DFT results

Formula, Symmetry, System, Theory, Result
Na3Hg2IrO6, "C2/m, No. 12", -, DFT (r2SCAN), E_hull 49 meV/atom; atomization energy per atom 3.42 eV atom⁻¹; density of states at the Fermi level 0.04 per eV per atom; γ_band 1.2 mJ/(mol K²); volumetric mass density 8.07 g/cc; ΔEf with SOC -1.064 eV atom⁻¹
Mg2NiF6, "P42/mnm, No. 136", -, r2SCAN+U, heat capacity Cv at 50 K 18.9 J/(mol K); heat capacity Cv at 100 K 70.2 J/(mol K); heat capacity Cv at 200 K 148.5 J/(mol K); heat capacity Cv at 298 K 182.7 J/(mol K); heat capacity Cv at 600 K 212.4 J/(mol K); heat capacity Cv at 1000 K 220.5 J/(mol K)
Nb3Ge5, I-42m, -, "PET-MAD, harmonic, on a structure that the potential relaxed and DFT didn't", "upper-to-lower edge frequency ratio of the lowest phonon band gap (machine-learning potential, 1 if no gap) 1.03; vibrational zero-point energy calculated with a machine learning force field 34.4 meV/atom; vibrational entropy at 298 K by a learned potential 240.8 J/(mol K)"
Zr4PdC2, Cmcm, -, DFT (r2SCAN), E_hull 40 meV/atom; atomization energy per atom 6.80 eV atom⁻¹; density of states at the Fermi level 0.50 per eV per atom; γ_band 8.26 mJ/(mol K²); volumetric mass density 7.14 g/cc
scandium oxysulfide (Sc2O2S), "P-3m1, No. 164", -, DFT (r2SCAN), heat capacity Cv at 50 K 7.5 J/(mol K); heat capacity Cv at 100 K 36.0 J/(mol K); heat capacity Cv at 200 K 80.0 J/(mol K); heat capacity Cv at 298 K 100.0 J/(mol K); heat capacity Cv at 600 K 117.5 J/(mol K); heat capacity Cv at 1000 K 122.0 J/(mol K)
Sc4O5, "I4/m, No. 87", -, DFT (r2SCAN), E_hull 89 meV/atom; atomization energy per atom 6.85 eV atom⁻¹; density of states at the Fermi level 0.33 per eV per atom; γ_band 6.93 mJ/(mol K²); volumetric mass density 4.13 g/cc
Nb5Pd2, "I4/mmm, No. 139", -, DFT (r2SCAN), E_hull 20 meV/atom; atomization energy per atom 5.96 eV atom⁻¹; density of states at the Fermi level 0.88 per eV per atom; γ_band 14.49 mJ/(mol K²); volumetric mass density 9.37 g/cc
Tl2Fe2O7, "R-3m, No. 166", -, r2SCAN+U, E_hull 100 meV/atom; density of states at the Fermi level 0.13 per eV per atom; γ_band 3.3 mJ/(mol K²); volumetric mass density 8.33 g/cc; ΔEf with SOC -1.050 eV atom⁻¹
Sc3Pd4In, "P4/mmm, No. 123", -, DFT (r2SCAN), E_hull 17 meV/atom; atomization energy per atom 4.74 eV atom⁻¹; density of states at the Fermi level 0.55 per eV per atom; γ_band 10.32 mJ/(mol K²); volumetric mass density 7.93 g/cc
Hf2Cu2Zn, "P4/mbm, No. 127", -, DFT (r2SCAN), E_hull 43 meV/atom; atomization energy per atom 4.58 eV atom⁻¹; density of states at the Fermi level 0.58 per eV per atom; γ_band 6.80 mJ/(mol K²); volumetric mass density 11.14 g/cc; ΔEf with SOC -0.182 eV atom⁻¹
La32CTe23, "I-4, No. 82", element: C, "a learned potential, harmonic, on a structure that the potential relaxed and DFT didn't", "upper-to-lower edge frequency ratio of the lowest phonon band gap (machine-learning potential, 1 if no gap) 1.05; vibrational zero-point energy calculated with a machine learning force field 20.2 meV/atom; vibrational entropy at 298 K by a learned potential 2430 J/(mol K); MLIP-predicted mean carbon phonon frequency 254 1/cm; one-dimensional root-mean-square displacement of carbon at 298 K (MLIP) 0.155 angstrom"
ScW2Mo8, "C2/m, No. 12", -, DFT (r2SCAN), E_hull 18 meV/atom; atomization energy per atom 5.89 eV atom⁻¹; density of states at the Fermi level 0.50 per eV per atom; γ_band 13.1 mJ/(mol K²); volumetric mass density 11.13 g/cc; ΔEf with SOC 0.020 eV atom⁻¹
La2Pt3CuAs4, "P-4m2, No. 115", -, DFT (r2SCAN), E_hull 85 meV/atom; atomization energy per atom 5.00 eV atom⁻¹; density of states at the Fermi level 0.26 per eV per atom; γ_band 6.0 mJ/(mol K²); volumetric mass density 10.41 g/cc; ΔEf with SOC -0.962 eV atom⁻¹
La2Ag3SnSe6, C2/m, -, r2SCAN+rVV10, E_hull 102 meV/atom; atomization energy per atom 4.19 eV atom⁻¹; density of states at the Fermi level 0.37 per eV per atom; γ_band 10.4 mJ/(mol K²); volumetric mass density 6.70 g/cc; ΔEf with SOC -1.049 eV atom⁻¹
LiZrCoSi, "P-43m, No. 215", -, PBEsol+DMFT, γel 4.788 mJ/(mol K²)
BaVF6, "P-1, No. 2", -, r2SCAN+U, heat capacity Cv at 50 K 46.4 J/(mol K); heat capacity Cv at 100 K 94.4 J/(mol K); heat capacity Cv at 200 K 144.8 J/(mol K); heat capacity Cv at 298 K 168.0 J/(mol K); heat capacity Cv at 600 K 190.4 J/(mol K); heat capacity Cv at 1000 K 196.0 J/(mol K)
NiPd3O4, "Fmmm, No. 69", -, PET-OMAD-S (machine-learned potential), orientation-averaged linear thermal expansion coefficient αL(300 K) 5.827 ppm/K; Gruneisen gamma at 300 K 1.043; Cp(300 K) 154.16 J/(mol K); entropy at 298.15 K 157.44 J/(mol K)
ZrNiGe, "P4/nmm, No. 129", at a pressure of 15 GPa, PBEsol+DMFT, γel 5.019 mJ/(mol K²)
LaBiO4, "P21/c, No. 14", -, DFT (r2SCAN), lattice vibrational entropy at 50 K 12.0 J/(mol K); lattice vibrational entropy at 100 K 40.2 J/(mol K); lattice vibrational entropy at 200 K 96.0 J/(mol K); lattice vibrational entropy at 298 K 141.0 J/(mol K); lattice vibrational entropy at 600 K 234.6 J/(mol K); lattice vibrational entropy at 1000 K 308.4 J/(mol K)
Hf2Ti2CN3, Pmmm, -, DFT-PBEsol, lowest zone-center optical phonon frequency (negative if imaginary) 128.0 1/cm; orientation-averaged linear thermal expansion coefficient αL(300 K) 6.076 ppm/K; Gruneisen gamma at 300 K 1.720; Cp(300 K) 153.52 J/(mol K); entropy at 298.15 K 143.44 J/(mol K)
Sr3Ag2In7, "R-3m, No. 166", -, DFT (r2SCAN), E_hull 58 meV/atom; atomization energy per atom 2.75 eV atom⁻¹; density of states at the Fermi level 0.39 per eV per atom; γ_band 11.0 mJ/(mol K²); volumetric mass density 6.63 g/cc
SrLa2Zn2Ga2, "R-3m, No. 166", -, DFT (r2SCAN), E_hull 71 meV/atom; atomization energy per atom 3.08 eV atom⁻¹; density of states at the Fermi level 0.20 per eV per atom; γ_band 3.29 mJ/(mol K²); volumetric mass density 6.06 g/cc
NbVMn4, "F-43m, No. 216", "double counting: fixed, bands: r2scan, kelvin: 600", r2SCAN+DMFT at 600 K with a fixed double counting, relative DMFT spectral weight of the magnetic ions at the poorer gap edge (taken as 0 for no gap or a gap set by a wide band) 0.00 %; electronic heat capacity coefficient by DMFT 44.4 mJ/(mol K²)
Ta2NbP3, "R32, No. 155", "(10-10) facet, thickness t = 6.6 Å", PBEsol+DMFT, γel 3.894 mJ/(mol K²)